Computed values

Q: What does r2SCAN+rVV10 give for RhPt3Bi8 (space group P2/m)?
A: The total spin moment is 0.00 μB per formula unit.

Q: What does r²SCAN give for Ba2PdPt (space group P21/m)?
A: The total spin moment per formula unit is 0.00 μB.

Task: estimate the r²SCAN result for Li2SO4 (space group Fd-3m).
Answer: magnetic moment per formula unit 0.00 μB

Task: estimate the r²SCAN result for AcTh2NbO8 (space group I-42m).
Answer: net moment 0.00 μB/formula unit

Q: What does HSE06 give for GdCoPbSi2 (space group C2) (remark: another spin order may be lower)?
A: The total spin moment is 6.80 μB/formula unit.

Q: What does r2SCAN+D4 give for GeSb4S7 (space group P-3m1)?
A: The total magnetic moment is 0.00 μB per formula unit.

Task: estimate the r²SCAN result for PdIn5S8 (space group F-43m).
Answer: magnetic moment 1.00 μB per formula unit

Task: estimate the r²SCAN result for KSr15MgAl7Nb8O48 (space group R3m).
Answer: total spin moment 0.00 μB/formula unit

Task: estimate the HSE06 result for CoNi2Zn (space group R-3m) (remark: another spin order may be lower).
Answer: total magnetization per formula unit 3.34 Bohr magnetons

Q: What does r2SCAN+rVV10 give for GeC6P2H18Cl4 (space group P21/c)?
A: The total spin moment is 0.00 μB/formula unit.

Task: estimate the PBE result for Mn6GaSn (space group P-6m2) (remark: not the ground state).
Answer: magnetic moment 10.29 μB per formula unit

Task: estimate the HSE06 result for CsKFe4O7 (space group P63mc).
Answer: magnetic moment per formula unit 0.00 μB

Task: estimate the r2SCAN+rVV10 result for cesium telluride (space group Fm-3m).
Answer: magnetic moment per formula unit 0.00 μB

Task: estimate the r²SCAN result for Hf3Ta5C4 (space group Pmc21).
Answer: magnetic moment 0.00 μB per formula unit

Task: estimate the r²SCAN result for La17GdO24Cl6 (space group P1) (remark: the magnetic order is undecided).
Answer: magnetic moment 7.00 μB per formula unit

Q: What does HSEsol give for V2TeSe3 (space group P-3m1) (remark: another spin order may be lower)?
A: The total spin moment per formula unit is 2.32 μB.

Q: What does PBEsol give for In2MnHgF6 (space group Fm-3m) (remark: another spin order may be lower)?
A: The net moment per formula unit is 3.0 μB.

Task: estimate the HSEsol result for TlCr5Se8 (space group C2/m).
Answer: magnetic moment 15.00 μB/formula unit

Q: What does sX-LDA give for AgCo4MnTe5Se3 (space group Cm) (remark: another spin order may be lower)?
A: The total magnetic moment per formula unit is 4.41 μB.

Q: What does r²SCAN give for beryllium fluoride (space group I213)?
A: The total spin moment is 0.00 μB/formula unit.

Q: What does HSE06 give for Ba2SrSc2WO9 (space group P-3m1)?
A: The net moment per formula unit is 0.00 μB.

Q: What does r²SCAN give for thallium indium diselenide (space group R3m)?
A: The net moment per formula unit is 0.00 μB.

Task: estimate the r2SCAN+rVV10 result for KBiPdCl6 (space group P312).
Answer: net moment 0.00 μB/formula unit

Q: What does LDA give for ZrTiS3 (space group R-3)?
A: The net magnetic moment is 0.00 μB/formula unit.

Task: estimate the r²SCAN result for MnCoSi (space group P4/nmm).
Answer: total magnetization per formula unit 0.00 Bohr magnetons

Q: What does r²SCAN give for GaO(OH) (space group R3m)?
A: The total magnetization per formula unit is 0.00 Bohr magnetons.

Q: What does r²SCAN give for NbFe2Pd (space group P4/mmm)?
A: The net moment is 2.87 μB/formula unit.

Q: What does PBEsol give for Fe2RuIr8 (space group C2/m) (remark: not the ground state)?
A: The net magnetic moment is 4.55 μB per formula unit.

Q: What does r2SCAN+rVV10 give for La2MnN3 (space group Immm)?
A: The magnetic moment per formula unit is 0.00 μB.

Task: estimate the HSE06 result for melilite-type Ba2ZnGe2O7.
Answer: net magnetic moment 0.00 μB/formula unit

Task: estimate the r²SCAN result for monocalcium phosphate (space group P-1).
Answer: net moment 0.00 μB/formula unit

Task: estimate the HSEsol result for double perovskite Cs2AgAlBr6.
Answer: net magnetic moment 0.00 μB/formula unit